First-principles data

Pb2CoWO6 (Fm-3m) / DFT (r2SCAN) / cell volume: 504.4 Å³ / number of atoms in the cell: 40